Cd2Sn2As2BiSb (C2) was studied in LDA, where its unit-cell volume (16 atoms) equals 497.8 Å³ and its volume per atom equals 31.11 Å³.
Mo5Ta (#65) was studied in EAM (force field), where its unit-cell volume (Z = 2) equals 191.1 Å³.
Within PBE, TaScO4 (#115) is found to have a unit-cell volume of 64.81 Å³ and a number of atoms in the cell of 6.
Within PBE+D3, K (#229) is found to have a unit-cell volume of 137.5 Å³, a number of atoms in the cell of 2 and a volume per atom of 68.76 Å³.
Within r2SCAN+U, Ti6BaO11 (#36) is found to have a unit-cell volume of 1701 Å³ and a number of atoms in the cell of 144.
Hf2GeO6 (#71) was studied in PBE, where its unit-cell volume equals 189.8 Å³ and its number of formula units Z equals 2.
Zn3FeO4 (Pmc21) was studied in r2SCAN+U, where its unit-cell volume (16 atoms) equals 192.0 Å³.
Within PBEsol, MoNb3 (#71) is found to have a unit-cell volume of 135.1 Å³ and a number of atoms in the cell of 8.
Within r2SCAN, K2GeI6 (#87) is found to have a unit-cell volume of 714.5 Å³ and a number of formula units Z of 2.
Within r2SCAN, Nb2Ta (#123) is found to have a unit-cell volume of 108.2 Å³, a number of atoms in the cell of 6 and a volume per atom of 18.04 Å³.
IrRuNb2O8 (#65) was studied in SevenNet-0 (machine-learned potential), where its unit-cell volume (24 atoms) equals 278.8 Å³ and its volume per atom equals 11.62 Å³.
ordered Sn0.2Ge0.8Se (#12) was studied in GAM, where its unit-cell volume equals 530.1 Å³ and its number of atoms in the cell equals 20.
Within r2SCAN, AlAgNiCo (#25) is found to have a unit-cell volume of 52.84 Å³ and a number of atoms in the cell of 4.
Mg2Zn2SSe2Te (Amm2) was studied in HSE06, where its unit-cell volume (16 atoms) equals 405.4 Å³.
Within HSE06, ZnCd4Te5 (#160) is found to have a unit-cell volume (hexagonal axes) of 1022 Å³ and a number of formula units Z of 3.
Within r2SCAN, ZnGaO4B (#62) is found to have a unit-cell volume (28 atoms) of 265.4 Å³ and a volume per atom of 9.480 Å³.
Within PET-OMAD-S (machine-learned potential), PtLaGe (#43) is found to have a unit-cell volume of 538.7 Å³ and a number of formula units Z of 8.
Within PET-MAD-S 1.6 (machine-learned potential), ordered NiGe0.5Si0.5 (#31) is found to have a unit-cell volume of 100.8 Å³ and a number of atoms in the cell of 8.
Ni2CoFe (#139) was studied in PET-OMat-S (machine-learned potential), where its unit-cell volume (Z = 2) equals 88.16 Å³ and its volume per atom equals 11.02 Å³.
Within r2SCAN, Ce2LiHO3 (#71) is found to have a unit-cell volume of 167.0 Å³, a number of formula units Z of 2 and a volume per atom of 11.93 Å³.
Within r2SCAN+rVV10, Sr2NaCsCl6 (#31) is found to have a unit-cell volume (20 atoms) of 621.6 Å³.
Within HSE06, HfSrO3 (#63) is found to have a unit-cell volume (20 atoms) of 418.2 Å³.
Bi2CdAm (#139) was studied in r2SCAN+rVV10, where its unit-cell volume equals 453.9 Å³ and its number of atoms in the cell equals 16.
Within PBE+D2, Na2HCl (#166) is found to have a unit-cell volume (hexagonal axes) of 211.6 Å³ and a number of formula units Z of 3.